MgPd8Zn2 [#12]; DFT-r2SCAN; energy above hull 18 meV/atom; cohesive energy 3.83 eV/atom; states at Fermi level 0.45 per eV per atom; unenhanced Sommerfeld coefficient 11.8 mJ/(mol K²); density 10.32 g/cm³
Pd2Si3 [#194]; DFT-r2SCAN; energy above hull 143 meV/atom; cohesive energy 4.71 eV/atom; states at Fermi level 0.24 per eV per atom; unenhanced Sommerfeld coefficient 2.90 mJ/(mol K²); density 6.27 g/cm³
ScFeSi [#189]; PBEsol+DMFT; electronic heat capacity coefficient γ 8.181 mJ/(mol K²)
infinite-layer SrCuO2 [P4/mmm], -3.6% biaxial strain in the (100) plane, other dimensions held; PBEsol+DMFT; electronic heat capacity coefficient γ 2.812 mJ/(mol K²)
YSc5In3 [#193]; DFT-r2SCAN; energy above hull 19 meV/atom; cohesive energy 3.96 eV/atom; states at Fermi level 0.89 per eV per atom; unenhanced Sommerfeld coefficient 18.90 mJ/(mol K²); density 5.07 g/cm³
amorphous titanium niobium tantalum bismuth oxide (Ti0.3Nb0.26Ta0.24Bi0.2O2.15); r2SCAN+rVV10 (remark: a learned potential made the glass); vibrational entropy at 300 K 2.51 k_B per atom; zero-point energy 68.7 meV/atom
MgCo2Al3 [#123]; PBEsol+DMFT; electronic heat capacity coefficient γ 9.216 mJ/(mol K²)
FeSiAl [I4mm]; PBEsol+DMFT; electronic heat capacity coefficient γ 19.047 mJ/(mol K²)
a-B0.342C0.658:H (27 at.% H, density 2.213 g/cm³); r2SCAN+rVV10 (remark: a learned potential made the glass; the glass is under strong stress); vibrational entropy at 300 K 0.636 k_B per atom; zero-point energy 191 meV/atom
AgBiPtTe3 [Pnma]; r2SCAN+rVV10; energy above hull 65 meV/atom; cohesive energy 3.46 eV/atom; states at Fermi level 0.18 per eV per atom; unenhanced Sommerfeld coefficient 2.52 mJ/(mol K²); density 9.10 g/cm³; formation energy with spin-orbit coupling -0.193 eV/atom
Sr8SbP4 [C2/m]; r2SCAN+rVV10; energy above hull 138 meV/atom; cohesive energy 3.62 eV/atom; states at Fermi level 0.12 per eV per atom; unenhanced Sommerfeld coefficient 3.8 mJ/(mol K²); density 2.96 g/cm³; formation energy with spin-orbit coupling -1.121 eV/atom
BiB2O4(OH) [#144]; DFT-r2SCAN; isochoric heat capacity (50 K) 22.5 J/(mol K); isochoric heat capacity (100 K) 47.7 J/(mol K); isochoric heat capacity (200 K) 89.1 J/(mol K); isochoric heat capacity (298 K) 122.4 J/(mol K); isochoric heat capacity (600 K) 179.1 J/(mol K); isochoric heat capacity (1000 K) 201.6 J/(mol K)
C6H8KN5O2 [#15]; r2SCAN+rVV10; vibrational entropy (50 K) 40 J/(mol K); vibrational entropy (100 K) 99 J/(mol K); vibrational entropy (200 K) 196 J/(mol K); vibrational entropy (298 K) 277 J/(mol K); vibrational entropy (600 K) 482 J/(mol K); vibrational entropy (1000 K) 686 J/(mol K)
LaY3Pt8 [#156]; DFT-r2SCAN; energy above hull 103 meV/atom; cohesive energy 6.25 eV/atom; states at Fermi level 0.49 per eV per atom; unenhanced Sommerfeld coefficient 13.9 mJ/(mol K²); density 14.24 g/cm³; formation energy with spin-orbit coupling -1.083 eV/atom
Ta6NbFe5 [#71]; DFT-r2SCAN; energy above hull 91 meV/atom; cohesive energy 6.45 eV/atom; states at Fermi level 0.78 per eV per atom; unenhanced Sommerfeld coefficient 22.0 mJ/(mol K²); density 13.5 g/cm³; formation energy with spin-orbit coupling -0.002 eV/atom
SrNi3Rh4O12 [#204]; r2SCAN+U; energy above hull 87 meV/atom; states at Fermi level 0.36 per eV per atom; unenhanced Sommerfeld coefficient 17.2 mJ/(mol K²); density 6.93 g/cm³
BiAuO(SO4) [#14]; PET-MAD, harmonic, on a structure that the potential relaxed and DFT didn't; ratio of the lowest phonon gap's upper edge to its lower (1 if there is no gap) by a learned potential 1.04; zero-point energy by a learned potential 73.7 meV per atom; vibrational entropy at 298 K by a learned potential 208.0 J/(mol K)
Y3(BO3)S3 [#2]; DFT-r2SCAN; vibrational entropy (50 K) 14 J/(mol K); vibrational entropy (100 K) 59 J/(mol K); vibrational entropy (200 K) 153 J/(mol K); vibrational entropy (298 K) 225 J/(mol K); vibrational entropy (600 K) 375 J/(mol K); vibrational entropy (1000 K) 495 J/(mol K)
ZrAs2Se [#99]; r2SCAN+rVV10; energy above hull 127 meV/atom; cohesive energy 4.55 eV/atom; states at Fermi level 0.16 per eV per atom; unenhanced Sommerfeld coefficient 1.52 mJ/(mol K²); density 5.85 g/cm³
Al2Te2S [Cc]; PET-MAD, harmonic, on a structure that the potential relaxed and DFT didn't; ratio of the lowest phonon gap's upper edge to its lower (1 if there is no gap) by a learned potential 1.16; zero-point energy by a learned potential 38.6 meV per atom; vibrational entropy at 298 K by a learned potential 166.0 J/(mol K)
SrLa8Ir5 [C2/m]; DFT-r2SCAN; energy above hull 15 meV/atom; cohesive energy 5.59 eV/atom; states at Fermi level 0.75 per eV per atom; unenhanced Sommerfeld coefficient 24.6 mJ/(mol K²); density 7.58 g/cm³; formation energy with spin-orbit coupling -0.633 eV/atom
Co2AuSn [#123], +1% biaxial strain in the (100) plane; PBEsol+DMFT; electronic heat capacity coefficient γ 37.800 mJ/(mol K²)
K4Y3MnS8 [#166]; r2SCAN+rVV10; energy above hull 55 meV/atom; cohesive energy 4.69 eV/atom; states at Fermi level 0.19 per eV per atom; unenhanced Sommerfeld coefficient 7.0 mJ/(mol K²); density 3.12 g/cm³
Bi2Sb2S3 [#166]; r2SCAN+rVV10; energy above hull 36 meV/atom; cohesive energy 3.13 eV/atom; states at Fermi level 0.03 per eV per atom; unenhanced Sommerfeld coefficient 0.42 mJ/(mol K²); density 6.48 g/cm³; formation energy with spin-orbit coupling -0.214 eV/atom